Compound; Space group; Case; Method; Remark; Result; experimental value
Li4PbSb2; No. 166; -; PET-MAD-S 1.6 (machine-learned potential); -; bulk elastic modulus 33 GPa; -
Ag6InGa; R-3; -; DFT (r2SCAN); -; "average Bader charge of Ag -0.12 e; average Bader charge of In 0.44 e; average Bader charge of Ga 0.28 e"; -
BaCaCuSb2; No. 36; -; r2SCAN+rVV10; -; "lightness (L*) 62; CIELAB a* 1; b* (CIELAB color) -3; CIE 1976 a,b chroma 3"; -
Ba3CaF8; No. 139; -; DFT (r2SCAN); -; r2SCAN E_g w/o SOC 7.11 eV; -
YGaN2; P3m1; (11-20) surface, 3.5 Å film; TM; -; surface electron affinity χ 2.16 eV; -
Ag3Sn2Ge3P6; I-43m; N on P's site, in the growth that favours it most; r2SCAN with HSE06 band edges; -; formation energy for E_F in the middle of the band gap 2.01 eV; -
fluorite calcium fluoride; -; -0.5% uniaxial strain parallel to [111]; HSE06+BSE; -; "E_b (lowest direct exciton) 1.323 eV; lowest bright exciton energy 8.281 eV; refractive index at λ = 589 nm from the Bethe–Salpeter equation 1.571"; unstrained CaF2 (Fm-3m): exciton binding energy = 1 eV (single crystal, from exciton peak to conduction band bottom, spectra accuracy about 0.6 eV, X-ray emission/quantum yield spectra), refractive index = 1.41 (3-5 um infrared band)
Fe7Co2Al3; No. 71; Immm configuration, 67% heteroatomic pairs; DFT (PBEsol); -; "N(E) within ~0.4 eV of E_F 0.981 states/eV per atom; degree of spin polarisation around E_F -51.00 %; max. atomic spin moment m_s 2.422 μB"; -
Sc2Cr3Ge4; P21/c; -; DFT (r2SCAN); -; "plasma frequency 1.37 eV; rms band velocity at the Fermi level 1.53 ×10⁵ m/s; ρ·λ 43.7 ×10⁻¹⁶ Ω m²; lowest plasma frequency ω_p 1.17 eV; largest principal plasma frequency 1.62 eV; resistivity–mean free path product along the best axis 31.8 ×10⁻¹⁶ Ω m²"; -
Ag3Bi3TiSe8; No. 166; -; r2SCAN+rVV10; -; "V_zz at the Ti nucleus -0.171 ×10²¹ V/m²; electric field gradient asymmetry η at the titanium nucleus 0.00; absolute value of eQV_zz/h at the titanium nucleus 1.02 MHz; maximum titanium nuclear quadrupole resonance (NQR) frequency 0.218 MHz"; -
SrCaBN2Cl; P21/m; -; r2SCAN+U ΔSCF, scaled to measurement; -; estimated energy of the first Ce³⁺ 4f–5d absorption band 2.84 eV; -
Al6Ge5; No. 167; Si_Al, site fraction 1/24; vdW-DF2; -; "calculated maximum bandgap in the neighbourhood of the Fermi energy 0.329 eV; calculated energy gap between occupied and unoccupied states 0.000 eV"; -
Ti5Co6Pd; Cmmm; -; DFT (r2SCAN); -; "3d-projected local density of states at the Fermi level per eV per titanium atom 0.56; 3d-projected local density of states at the Fermi level per eV per cobalt atom 0.29; 4d-projected local density of states at the Fermi level per eV per palladium atom 0.27"; -
monoclinic HfO2; P21/c; Ca on Hf's site next to Ta on Hf's site; hybrid DFT (HSE06); the host may rearrange around Ca_Hf–Ta_Hf(+1); "metastable donor level (+/0) above E_v 1.26 eV; metastable donor level (+/0) below E_c 4.43 eV"; -
Zr2RuPd; No. 225; -; hybrid DFT (HSE06); -; "elastic constant C44 53.69 GPa; Poisson's ratio ν_H in the Hill approximation 0.395; polycrystalline longitudinal elastic wave velocity v_l 4.950 km s⁻¹; polycrystalline transverse sound velocity 2.064 km s⁻¹; θ_D^el 266.0 K"; -
In3Al2AsSb4; R3m; +1% biaxial strain in the (10-10) plane; DFT (PBEsol); -; "a-axis lattice constant 4.433 angstrom; lattice constant c 54.92 angstrom; D_calc 5.073 g/cm³; ⟨d_NN⟩ 2.683 angstrom; shortest Al–neighbor distance in the first coordination shell 2.470 angstrom; longest Al bond length in the first coordination shell 2.716 angstrom"; -
I4/mmm In(101)/P3_121 Te(10-10) interface; -; -; r2SCAN+rVV10; this method failed a lab check: work of separation; work of separation per unit area 0.65 J/m²; -
Ba2Co2AlF11; No. 145; -; r2SCAN+U; the magnetic order is undecided; "largest local moment 2.60 μB; saturation magnetisation μ_0M_s 0.00 T; magnetic energy difference ΔE = E_other − E_FM (lowest-energy other order) -1 meV per magnetic atom"; -
BaCaS2; No. 166; under biaxial strain of +1.6% in the (0001) plane; DFT (PBEsol); -; calculated direct band gap 2.376 eV; -
Sr3Mg2Al4; No. 12; (110) facet, film 8.8 angstroms in thickness; DFT (PBEsol); -; calculated E_g 0.00 eV; -
tetragonal ZrOS; P4/nmm; electrons; HSE06+SOC; -; "thermopower at 600 K for a doping level of 1e+18 cm⁻³ -474 μV K⁻¹; thermopower at 600 K for a doping level of 1e+19 cm⁻³ -279 μV K⁻¹; thermopower at 600 K for a doping level of 1e+20 cm⁻³ -110 μV K⁻¹"; -
Fe5PtPdNi; No. 38; under biaxial strain of -0.5% in the (001) plane; MACE-MPA-0 (machine-learned potential); -; "strain-induced change in total energy 0.263 meV atom⁻¹; half-trace of the in-plane stress tensor (compression negative) -0.678 GPa"; -
NbWMoS6; No. 156; vanadium-for-Nb substitution, site fraction 1/4; r2SCAN+D3(BJ)-ATM; doubtful: it includes the strain energy of another functional's geometry; ΔE_sub 0.24 eV; -
Rb2AsCl5; No. 107; -; r2SCAN+D4; without LO-TO splitting; maximum zone-center phonon frequency (no LO-TO splitting) 385 1/cm; -
Mg3Ag4Al; I4/mmm; -; DFT (r2SCAN); -; "plasma frequency 6.90 eV; rms band velocity at the Fermi level 12.1 ×10⁵ m/s; ρ·λ 12.9 ×10⁻¹⁶ Ω m²; lowest plasma frequency ω_p 5.70 eV; largest principal plasma frequency 7.43 eV; resistivity–mean free path product along the best axis 11.2 ×10⁻¹⁶ Ω m²"; -
K2TlSeS; No. 11; -; r2SCAN+rVV10; -; "plasma frequency 2.89 eV; rms band velocity at the Fermi level 9.93 ×10⁵ m/s; ρ·λ 58.2 ×10⁻¹⁶ Ω m²; lowest plasma frequency ω_p 0.12 eV; largest principal plasma frequency 5.00 eV; resistivity–mean free path product along the best axis 19.5 ×10⁻¹⁶ Ω m²"; -
Zr5Fe4Rh; No. 123; -; DFT (r2SCAN); -; "average volume of zirconium atoms by Bader partitioning 14.6 Å^3; average volume of iron atoms by Bader partitioning 18.5 Å^3; average volume of rhodium atoms by Bader partitioning 21.7 Å^3"; -
RbTlSnCl6; P-31c; -; r2SCAN+rVV10; -; "V_zz at the Rb nucleus 2.81 ×10²¹ V/m²; electric field gradient asymmetry η at the rubidium nucleus 0.00; absolute value of eQV_zz/h at the rubidium nucleus 9.06 MHz; maximum rubidium nuclear quadrupole resonance (NQR) frequency 4.53 MHz; V_zz at the Tl nucleus 6.89 ×10²¹ V/m²; electric field gradient asymmetry η at the thallium nucleus 0.00"; -
Cr2MoSiO6; No. 1; -; r2SCAN+U; -; "3d orbital population per Cr atom (occupied states) 4.3; occupied Cr 3d band center relative to the valence band maximum -3.57 eV; 4d orbital population per Mo atom (occupied states) 4.1; occupied Mo 4d band center relative to the valence band maximum -4.81 eV; 3p orbital population per Si atom (occupied states) 0.8; occupied Si 3p band center relative to the valence band maximum -8.31 eV"; -
NbMo3Se6Te2; No. 156; +1.6% (0001) biaxial strain, out-of-plane dimension fixed; v2-sregTM; doubtful: the average over energy may be far from the value at the Fermi level itself, and can even change the other way; N(E) within ~0.4 eV of E_F 0.245 states/eV per atom; -
SrGa2O4; P21; Sr on Ga's site, site 2a at 0.27 0.34 0.2; r2SCAN with HSE06 band edges; further charges may be stable; emission FWHM at 300 K for electron capture in charge state 0 0.68 eV; -
C6H4F8N2O6; P-1; at 1 GPa; rVV10; doubtful; average electron effective mass 6.27 mₑ; -